DFT results

We ran r2SCAN+rVV10 on KHoS2 (space group R-3m) and found that its unit cell volume (hexagonal axes, Z = 3) is 301.3 Å³. When Zn2STe (space group R3m) is calculated with PBEsol, the unit cell volume (hexagonal axes, 12 atoms) is 281.6 Å³ and the volume per atom is 23.47 Å³. When TiAl (titanium aluminide) (space group P6̄m2) is calculated with PET-OMat-S (machine-learned potential), the conventional cell volume is 33.24 Å³ and the number of formula units Z is 1. We ran PBEsol on La₃YSe₆ (space group P3m1) and found that its volume of the unit cell is 280.4 Å³, its number of atoms in the cell is 10 and its volume per atom is 28.04 Å³. We ran r2SCAN+U on Cu4FeTiO6 (space group C2/m) and found that its cell volume V is 561.6 Å³ and its number of formula units Z is 4. We ran PBEsol on Rb4CdAs2 (space group R-3m) and found that its unit cell volume (hexagonal axes, 21 atoms) is 875.2 Å³. We ran MACE-MPA-0 (machine-learned potential) on Pb2AlNbO6 (space group Fm-3m) and found that its cell volume V is 502.7 Å³ and its number of atoms in the cell is 40. We ran r2SCAN on MoW₂FeS₄ (space group P1̄) and found that its volume of the conventional unit cell (16 atoms) is 272.6 Å³. We ran r2SCAN on La2Ni2Sn (space group P4/mbm) and found that its unit cell volume (Z = 2) is 224.5 Å³ and its volume per atom is 22.45 Å³. When Mg₂Y₂Cu (space group Ibam) is calculated with PBEsol, the unit-cell volume is 466.5 Å³, the number of formula units Z is 4 and the volume per atom is 23.32 Å³. We ran r2SCAN on ScTiPt₂Cu₂Al₂ (space group P4̄m2) and found that its conventional cell volume (8 atoms) is 118.7 Å³. When Ti₂CuIn (space group I4/mmm) is calculated with PBEsol, the unit-cell volume (Z = 2) is 128.3 Å³. We ran r2SCAN+rVV10 on GaAl₂AsSe₃ (space group Cm) and found that its unit-cell volume (Z = 2) is 338.2 Å³. When InGa₅AlSb₇ (space group R3m) is calculated with HSE06, the cell volume V (hexagonal axes, Z = 3) is 1253 Å³. We ran r2SCAN on Ca₂CeO₄ (space group Pbam) and found that its conventional cell volume (Z = 2) is 202.6 Å³ and its volume per atom is 14.47 Å³. When Na₂LiScO₂(N₃)₂ (space group C2/m) is calculated with r2SCANh, the volume of the conventional unit cell is 548.2 Å³, the number of formula units Z is 4 and the volume per atom is 11.42 Å³. When Ni₂IrPt₂ (space group P6₃/mmc) is calculated with r2SCAN, the cell volume (Z = 2) is 135.5 Å³. We ran HSE06 on luzonite-type InGa₃N₄ and found that its unit cell volume is 98.56 Å³, its number of formula units Z is 1 and its volume per atom is 12.32 Å³. We ran LDA on Cu3Au-type ZrIr₃ and found that its volume of the unit cell is 59.38 Å³ and its number of formula units Z is 1. When ZrO₂ (zirconium oxide) (space group Pca2₁) is calculated with rigid-ion Morse (force field), the unit cell volume (12 atoms) is 137.0 Å³ and the volume per atom is 11.41 Å³. When SnGe (space group P3m1) is calculated with HSE12s, the cell volume V is 173.5 Å³ and the number of formula units Z is 3. When SrMg₂Cd₆ (space group Immm) is calculated with r2SCAN, the cell volume V is 435.2 Å³, the number of atoms in the cell is 18 and the volume per atom is 24.18 Å³. When LiO2 (space group Immm) is calculated with r2SCAN, the conventional cell volume (12 atoms) is 108.4 Å³ and the volume per atom is 9.030 Å³. When B2 CaHg is calculated with PBEsol, the cell volume V is 51.53 Å³ and the number of formula units Z is 1.